With r²SCAN, we obtain for Ca8AgIn2 (C2/m, #12) an energy width ΔE of the hyperbolic window of 0.00 eV and an average interband ε₂ between 800 and 2500 nm of 33.
With r²SCAN, we obtain for Ba2Au3Al4Si (P-4m2, #115) an energy width ΔE of the hyperbolic window of 0.00 eV and an average interband ε₂ between 800 and 2500 nm of 39.